First-principles data

We ran r²SCAN+rVV10 on Rb<sub>3</sub>TlPu<sub>3</sub>Se<sub>8</sub> in R-3m and found that its per-atom electron population of the occupied Rb(4p) states is 6.0, its band center ε_4p − E<sub>F</sub> of occupied Rb states is -11.26 eV, its per-atom electron population of the occupied Tl(6s) states is 1.3, its band center ε_6s − E<sub>F</sub> of occupied Tl states is -5.95 eV, its per-atom electron population of the occupied Tl(6p) states is 1.4 and its per-atom electron population of the occupied Pu(6d) states is 2.1.
When WOI3 in P42/mnm is calculated with r²SCAN+U+rVV10, the per-atom electron population of the occupied W(5d) states is 3.9, the occupied W 5d band center relative to the valence band maximum is -3.86 eV, the per-atom electron population of the occupied O(2p) states is 4.8, the occupied O 2p band center relative to the valence band maximum is -5.21 eV, the per-atom electron population of the occupied I(5p) states is 5.1 and the occupied I 5p band center relative to the valence band maximum is -2.15 eV.
When YbHgF<sub>4</sub> in P4/mmm is calculated with DFT-r2SCAN, the per-atom electron population of the occupied F(2p) states is 5.6 and the band center ε_2p − E<sub>F</sub> of occupied F states is -5.51 eV.
When NdMgSi<sub>2</sub> in I4<sub>1</sub>/amd is calculated with DFT-r2SCAN, the per-atom electron population of the occupied Nd(5d) states is 2.4, the band center ε_5d − E<sub>F</sub> of occupied Nd states is -2.56 eV, the per-atom electron population of the occupied Si(3p) states is 3.2 and the band center ε_3p − E<sub>F</sub> of occupied Si states is -3.52 eV.
When Mg30FeSnO32 in P4/mmm is calculated with r²SCAN+U, the per-atom electron population of the occupied Fe(3d) states is 6.2, the occupied Fe 3d band center relative to the valence band maximum is -4.36 eV, the per-atom electron population of the occupied Sn(5s) states is 1.7, the occupied Sn 5s band center relative to the valence band maximum is -4.84 eV, the per-atom electron population of the occupied Sn(5p) states is 1.1 and the occupied Sn 5p band center relative to the valence band maximum is -6.83 eV.
When Tl3NpI8 in C222 is calculated with r²SCAN+U, the per-atom electron population of the occupied Tl(6s) states is 1.9, the band center ε_6s − E<sub>F</sub> of occupied Tl states is -4.31 eV, the per-atom electron population of the occupied Tl(6p) states is 1.1, the per-atom electron population of the occupied Np(6d) states is 2.3, the per-atom electron population of the occupied Np(5f) states is 3.9 and the band center ε_5f − E<sub>F</sub> of occupied Np states is -1.98 eV.
We ran r²SCAN+rVV10 on C17H13BF4N2O3 in P-1 and found that its per-atom electron population of the occupied O(2p) states is 4.4, its occupied O 2p band center relative to the valence band maximum is -3.85 eV, its per-atom electron population of the occupied N(2p) states is 3.1, its occupied N 2p band center relative to the valence band maximum is -5.33 eV, its per-atom electron population of the occupied F(2p) states is 5.6 and its occupied F 2p band center relative to the valence band maximum is -3.86 eV.
We ran DFT-r2SCAN on AgTeO<sub>3</sub> in P2<sub>1</sub>/c and found that its per-atom electron population of the occupied O(2p) states is 5.0 and its occupied O 2p band center relative to the valence band maximum is -3.54 eV.